{"formula": "Ca2MnF6", "sg": "P-3m1", "xc": "harmonic phonons (r²SCAN+U, with PBEsol+U's Born charges)", "phonon heat capacity at 298 K in the harmonic approximation (r2SCAN+U) [J/(mol K)]": 196.2}
{"formula": "CoO(OH)", "sg": "Pnma", "xc": "r²SCAN+U, harmonic, at constant volume", "phonon heat capacity at 298 K in the harmonic approximation (r2SCAN+U) [J/(mol K)]": 51.2}
{"formula": "Y3Cu8MgO16", "sg": "P1", "case": "element: Mg", "xc": "r²SCAN+U, harmonic, at constant volume", "phonon heat capacity at 298 K in the harmonic approximation (r2SCAN+U) [J/(mol K)]": 535}
{"formula": "Li2TiO3", "sg": "Cmc2_1", "measured": "Li2TiO3 (C2/c): heat capacity 26.54 cal/(mol K) (298 K)", "xc": "r²SCAN+U, harmonic, at constant volume", "phonon heat capacity at 298 K in the harmonic approximation (r2SCAN+U) [J/(mol K)]": 107.4}
{"formula": "LaCu2O4", "sg": "C2/c", "xc": "r²SCAN+U, harmonic, at constant volume", "phonon heat capacity at 298 K in the harmonic approximation (r2SCAN+U) [J/(mol K)]": 138.6}
{"formula": "FeIrO4", "sg": "I4_1md", "xc": "r²SCAN+U, harmonic, at constant volume", "phonon heat capacity at 298 K in the harmonic approximation (r2SCAN+U) [J/(mol K)]": 109.8}
{"formula": "delafossite CuInO2", "sg": "R-3m", "xc": "r²SCAN+U, harmonic, at constant volume", "phonon heat capacity at 298 K in the harmonic approximation (r2SCAN+U) [J/(mol K)]": 80.0}
{"formula": "LiVO3", "sg": "P21/c", "xc": "r²SCAN+U, harmonic, at constant volume", "phonon heat capacity at 298 K in the harmonic approximation (r2SCAN+U) [J/(mol K)]": 91.0}
{"formula": "MgBeTe2", "sg": "I-42d", "xc": "r²SCAN+U, harmonic, at constant volume", "phonon heat capacity at 298 K in the harmonic approximation (r2SCAN+U) [J/(mol K)]": 89.2}
{"formula": "Ba2CoSbO6", "sg": "P-6m2", "xc": "r²SCAN+U, harmonic, at constant volume", "phonon heat capacity at 298 K in the harmonic approximation (r2SCAN+U) [J/(mol K)]": 198}
{"formula": "Fe5O8", "sg": "P4_32_12", "case": "element: Fe", "xc": "r²SCAN+U, harmonic, at constant volume", "phonon heat capacity at 298 K in the harmonic approximation (r2SCAN+U) [J/(mol K)]": 248}
{"formula": "La3TmCu28O48", "sg": "Fm-3", "case": "element: Tm", "xc": "r²SCAN+U, harmonic, at constant volume", "phonon heat capacity at 298 K in the harmonic approximation (r2SCAN+U) [J/(mol K)]": 1512}
{"formula": "LiCuO2", "sg": "P2_1/c", "xc": "r²SCAN+U+rVV10, harmonic, at constant volume", "phonon heat capacity at 298 K in the harmonic approximation (r2SCAN+U) [J/(mol K)]": 74.8}
{"formula": "CdMn7O12", "sg": "Im-3", "xc": "r²SCAN+U, harmonic, at constant volume", "phonon heat capacity at 298 K in the harmonic approximation (r2SCAN+U) [J/(mol K)]": 394}
{"formula": "AlVO4", "sg": "P-1", "case": "element: V", "xc": "r²SCAN+U, harmonic, at constant volume", "phonon heat capacity at 298 K in the harmonic approximation (r2SCAN+U) [J/(mol K)]": 101.4}
{"formula": "KVO3", "sg": "Pbcm", "case": "element: V", "xc": "r²SCAN+U, harmonic, at constant volume", "phonon heat capacity at 298 K in the harmonic approximation (r2SCAN+U) [J/(mol K)]": 95.5}
{"formula": "KCuO2", "sg": "Pmmm", "xc": "r²SCAN+U, harmonic, at constant volume", "phonon heat capacity at 298 K in the harmonic approximation (r2SCAN+U) [J/(mol K)]": 79.2}